Computed values

r2SCAN gives orthorhombic Tl2ThSnTe4 (space group Imma) an electronic permittivity of 12.58.

r2SCAN gives K2SnI6 (space group I4/m) an electronic permittivity of 5.05.

r2SCAN gives Sc(SCN)Cl2 (space group P-1) an electronic permittivity of 3.38.

r2SCAN predicts that rhombohedral AuScSe2 (space group R-3m) has an electronic permittivity of 7.90.

When BaTiO3 (P4mm) is measured, the electronic permittivity is 5.76 (approximate, square of visible refractive index 2.4). HSE06 gives rhombohedral BTO (space group R3m) an electronic permittivity of 4.78, a lowest optical vibration at Γ of 167 cm⁻¹ and a highest vibration at Γ, with the longitudinal shift of 726 cm⁻¹.

r2SCAN gives CsCa(CO3)F (space group P-6m2) an electronic permittivity of 2.53, a lowest optical vibration at Γ of -99 cm⁻¹ and a highest vibration at Γ, with the longitudinal shift of 1551 cm⁻¹.

r2SCAN gives monoclinic LiAl(CN2)2 (space group P2/m) an electronic permittivity of 3.57.

r2SCAN gives monoclinic Nd8Ti8O19Se9 (space group Pm) an electronic permittivity of 7.18, a lowest optical vibration of 29 cm⁻¹, a highest vibration at Γ, with the longitudinal shift of 1016 cm⁻¹, a largest principal Born charge of Ti of 9.15 e and a largest principal refractive index of 2.83.

r2SCAN predicts that tetragonal RbPb2Br5 (space group I4/mcm) has an electronic permittivity of 4.55.

r2SCAN gives KGaGe (space group P63/mmc) an electronic permittivity of 16.96.

r2SCAN predicts that triclinic Mo2O6·H2O (space group P-1) has an electronic permittivity of 4.91.

PBEsol+U gives Li2FeO3 (space group Cc) an electronic permittivity of 11.83, a lowest optical vibration at Γ of 174 cm⁻¹ and a highest vibration at Γ, with the longitudinal shift of 684 cm⁻¹.

r2SCAN predicts that rhombohedral Pb2Si2PoO8 (space group R-3m) has an electronic permittivity of 4.98.

r2SCAN predicts that Rb3GaF6 (space group Fm-3m) has an electronic permittivity of 2.04, a lowest optical vibration at Γ of -73 cm⁻¹ and a highest vibration at Γ, with the longitudinal shift of 552 cm⁻¹.

r2SCAN predicts that hexagonal LiTaO2 (space group P6_3/mmc) has an electronic permittivity of 7.22, a lowest optical vibration at Γ of 37 cm⁻¹ and a highest vibration at Γ, with the longitudinal shift of 721 cm⁻¹.

r2SCAN predicts that orthorhombic HfSnS3 (space group Pnma) has an electronic permittivity of 7.34, a lowest optical vibration at Γ of 25 cm⁻¹ and a highest vibration at Γ, with the longitudinal shift of 332 cm⁻¹.

r2SCAN gives tetragonal sodium pertechnetate (space group I-42m) an electronic permittivity of 2.92, a lowest optical vibration of 137 cm⁻¹, a highest vibration at Γ, with the longitudinal shift of 967 cm⁻¹ and a frequency of Na in step with its own copies of 149 cm⁻¹.

r2SCAN gives monoclinic ScTaS4 (space group C2) an electronic permittivity of 7.95, a lowest optical vibration of 85 cm⁻¹, a highest vibration at Γ, with the longitudinal shift of 386 cm⁻¹, a largest principal refractive index of 3.11 and a largest principal Born charge of Sc of 5.67 e.

As measured, MgS (rock-salt, Fm-3m) has an electronic permittivity of 5.11. r2SCAN gives wurtzite MgS (space group P63mc) an electronic permittivity of 3.76, a lowest optical vibration at Γ of 92 cm⁻¹ and a highest vibration at Γ, with the longitudinal shift of 435 cm⁻¹.

r2SCAN predicts that monoclinic Bi(BF4)F2 (space group P2_1) has an electronic permittivity of 2.56.

PBEsol gives monoclinic KBe2Br3Cl2 (space group C2) an electronic permittivity of 2.99, a lowest optical vibration at Γ of 36 cm⁻¹, a highest vibration at Γ, with the longitudinal shift of 639 cm⁻¹ and a total width of the hyperbolic ranges of 211 cm⁻¹.

r2SCAN predicts that NbP3O10 (space group P21/c) has an electronic permittivity of 2.56, a lowest optical vibration at Γ of 40 cm⁻¹ and a highest vibration at Γ, with the longitudinal shift of 1364 cm⁻¹.

r2SCAN gives orthorhombic Ga5GeP3S (space group C222_1) an electronic permittivity of 10.03, a lowest optical vibration at Γ of 69 cm⁻¹ and a highest vibration at Γ, with the longitudinal shift of 384 cm⁻¹.

r2SCAN gives tetragonal CaZn(SCN)4 (space group I-4) an electronic permittivity of 3.13, a lowest optical vibration at Γ of 64 cm⁻¹ and a highest vibration at Γ, with the longitudinal shift of 2204 cm⁻¹.